{"compound": "CaSn2P2", "space_group": "P63/mmc", "method": "r2SCAN+rVV10", "E_exf [meV/Å^2]": 10.6, "E_exf per atom [meV atom⁻¹]": 28, "exfoliation energy E_exf referenced to a more stable stacking sequence [meV/Å^2]": 23.0}
{"compound": "cadmium fluorosulfate", "space_group": "P-3", "method": "r2SCAN+rVV10", "E_exf [meV/Å^2]": 11.3, "E_exf per atom [meV atom⁻¹]": 23, "monolayer ionization energy [eV]": 8.33, "electron affinity of an isolated layer [eV]": 2.87}